GGA-PBEsol run on CrLi2NaO4 (I-42m) finished: volume of the conventional unit cell = 177.6 Å³, number of atoms in the cell = 16
rev-vdW-DF2 run on YSnF7 (P21) finished: volume of the conventional unit cell (18 atoms) = 268.2 Å³, volume per atom = 14.90 Å³
PET-MAD-S 1.6 (machine-learned potential) run on Cu4V3 (P6/mmm) finished: conventional cell volume (Z = 1) = 88.71 Å³, volume per atom = 12.67 Å³
r²SCAN run on Cu2Ni3Ti (Imm2) finished: volume of the unit cell = 141.5 Å³, number of formula units Z = 2
r²SCAN run on B3FeW3 (Cmcm) finished: unit cell volume (Z = 4) = 289.2 Å³
AM05 run on ordered HgSe0.5S0.5 (P-4m2) finished: unit cell volume (4 atoms) = 112.6 Å³
MACE-MPA-0+D3(BJ) (machine-learned potential) run on Y3Sc2InN6 (C2/m) finished: unit cell volume (24 atoms) = 314.5 Å³
r²SCAN run on HgZnSSe (R3m) finished: cell volume V (hexagonal axes) = 290.4 Å³, number of atoms in the cell = 12